First-principles data

Compound  Space group  System  Method  Average linear-response Hubbard U [eV]  Linear-response inter-site V averaged over the ligands [eV]  d-state share of the valence band edge calculated with PBEsol+U+V [%]
Sr2CoSi2O7  P-421m  element: Co  PBEsol+U+V  7.64  1.28  13